Computed values

* L12 PdAu₃: DFT (PBEsol) unit cell volume 66.21 Å³, number of atoms in the cell 4
* Te2MoO9 in Cmmm: PET-MAD-S 1.6 (machine-learned potential) unit cell volume (24 atoms) 351.6 Å³